Computed values

crystal  space group  functional  remark  result
triclinic C8H6O2N2S4  P-1  r2SCAN+rVV10  -  vibrational entropy (50 K) 40 J/(mol K); vibrational entropy (100 K) 99 J/(mol K); vibrational entropy (200 K) 207 J/(mol K); vibrational entropy (298 K) 297 J/(mol K); vibrational entropy (600 K) 517 J/(mol K); vibrational entropy (1000 K) 730 J/(mol K)
monoclinic ZnPdGaO4  C2/m  r2SCAN meta-GGA  -  vibrational entropy (50 K) 7.0 J/(mol K); vibrational entropy (100 K) 30.1 J/(mol K); vibrational entropy (200 K) 85.4 J/(mol K); vibrational entropy (298 K) 135.1 J/(mol K); vibrational entropy (600 K) 240.8 J/(mol K); vibrational entropy (1000 K) 326.9 J/(mol K)
Fe5Ni5Ir2  C2/m  r2SCAN meta-GGA  -  energy above hull 85 meV/atom; cohesive energy 5.14 eV/atom; states at Fermi level 0.67 per eV per atom; unenhanced Sommerfeld coefficient 19.0 mJ/(mol K²); density 11.1 g/cm³; formation energy with spin-orbit coupling -0.070 eV/atom
rhombohedral V2MoN3  R32  PBEsol+DMFT  -  electronic heat capacity coefficient γ 7.938 mJ/(mol K²)
orthorhombic ErAgUS4  Imma  r2SCAN+rVV10  4f levels left out  energy above hull 33 meV/atom; states at Fermi level 0.09 per eV per atom; unenhanced Sommerfeld coefficient 1.47 mJ/(mol K²); density 6.13 g/cm³; net moment without 4f moments 2 μB per formula unit
monoclinic BaSiS3  C2/c  r2SCAN+rVV10  -  vibrational entropy (50 K) 21.5 J/(mol K); vibrational entropy (100 K) 58.0 J/(mol K); vibrational entropy (200 K) 115.0 J/(mol K); vibrational entropy (298 K) 156.0 J/(mol K); vibrational entropy (600 K) 236.5 J/(mol K); vibrational entropy (1000 K) 298.5 J/(mol K)
Ni2Ga3  -  r2SCAN meta-GGA  -  volume change on forming from the elements -13.60 %; heat of formation -206.10 kJ/mol; energy above competing phases -20.00 kJ/mol; Young's modulus 196.000 GPa; bulk modulus 144.0 GPa; shear modulus 77.0 GPa
Ti4Mn  I4/m  r2SCAN meta-GGA  -  energy above hull 13 meV/atom; cohesive energy 4.43 eV/atom; states at Fermi level 1.07 per eV per atom; unenhanced Sommerfeld coefficient 12.60 mJ/(mol K²); density 5.25 g/cm³